First-principles data

HSE06 run on Lu2WO6 (space group P2/c) finished: conventional cell volume = 431.3 Å³, number of atoms in the cell = 36
rVV10 run on tin sesquisulfide (space group C2/m) (remark: doubtful: it relaxed to a cell whose proportions differ from the given one's by over 8%) finished: conventional cell volume (Z = 2) = 240.0 Å³
r2SCAN+rVV10 run on Ga₂ORuS₂ (space group Pc) finished: conventional cell volume = 1290 Å³, number of atoms in the cell = 72
HSE06 run on CaCd₂Te₅Zn₂ (space group R3m) finished: conventional cell volume (hexagonal axes) = 1029 Å³, number of formula units Z = 3
r2SCAN run on AlIrLiMg (space group F4̄3m) finished: conventional cell volume = 230.9 Å³, number of formula units Z = 4, volume per atom = 14.43 Å³
r2SCAN run on Rb₄Mo₅O₁₅(SeO₃)₂·2H₂O (space group C2) finished: conventional cell volume (152 atoms) = 2348 Å³, volume per atom = 15.45 Å³
MACE-MPA-0 (machine-learned potential) run on SnSi5C6 (space group P3m1) finished: conventional cell volume = 137.3 Å³, number of atoms in the cell = 12, volume per atom = 11.44 Å³
PBEsol run on Ga₆LaY₂ (space group R3̄m) finished: conventional cell volume (hexagonal axes, Z = 3) = 572.2 Å³
SevenNet-l3i5 (machine-learned potential) run on O₃PbSn₂ (space group P2₁/m) finished: conventional cell volume = 239.3 Å³, number of formula units Z = 2
r2SCAN run on AuLa₂Sn₈ (space group P4/mmm) finished: conventional cell volume (Z = 1) = 301.2 Å³
PBEsol run on In2Te5 (space group I4/m) finished: conventional cell volume (Z = 2) = 464.7 Å³
r2SCAN+rVV10 run on Au₄NiS₃ (space group Pm) finished: conventional cell volume (80 atoms) = 1456 Å³
LDA run on ordered AlAs₀.₂₅Sb₀.₇₅ (space group P3m1) finished: conventional cell volume = 214.6 Å³, number of atoms in the cell = 8, volume per atom = 26.82 Å³
PET-OMat-S (machine-learned potential) run on HfLu₂O₆Sr (space group R3̄) finished: conventional cell volume (hexagonal axes) = 452.4 Å³, number of atoms in the cell = 30, volume per atom = 15.08 Å³
r2SCAN+U run on F₆Ni₂Pb (space group P3̄1m) finished: conventional cell volume (9 atoms) = 127.4 Å³
MACE-MPA-0 (machine-learned potential) run on CoNiO₂ (space group Fd3̄m) finished: conventional cell volume = 633.9 Å³, number of atoms in the cell = 64, volume per atom = 9.904 Å³
PBEsol run on CrIr3 (space group Pmmn) finished: conventional cell volume = 106.7 Å³, number of formula units Z = 2
HSE06 run on CdHf₃Mg₂N₆ (space group P31m) finished: conventional cell volume (Z = 1) = 153.6 Å³
r2SCAN run on AuBiPdSn (space group P3m1) finished: conventional cell volume = 91.18 Å³, number of atoms in the cell = 4, volume per atom = 22.80 Å³
PBEsol run on AlGaSb₂ (space group R3m) finished: conventional cell volume (hexagonal axes) = 347.5 Å³, number of formula units Z = 3
LDA run on Cd₃MgS₂Te₂ (space group Fmm2) finished: conventional cell volume = 906.6 Å³, number of formula units Z = 4, volume per atom = 28.33 Å³
PET-OMAD-S (machine-learned potential) run on CrSb₅Zr₁₀ (space group I422) finished: conventional cell volume (Z = 2) = 672.2 Å³
r2SCAN run on As₃CsHg₂Mg₂ (space group Pmmm) finished: conventional cell volume (Z = 1) = 219.4 Å³, volume per atom = 27.42 Å³
PBE+U run on F₆OSr₂V (space group Cc) finished: conventional cell volume (Z = 4) = 561.2 Å³, volume per atom = 14.03 Å³